When MgCoO₂ (space group No. 227) (transition: Curie) is calculated with r2SCAN+U fit to orders, the Curie-Weiss temperature by the fit to orders is 16 K.
We ran r2SCAN+U+rVV10 fit to orders on KMnBr₃ (space group No. 140) (transition: Néel) and found that its Curie-Weiss temperature by the fit to orders is -140 K, its magnon bandwidth by the fit to orders is 11 meV and its magnon speed by the fit to orders is 5.7 km/s.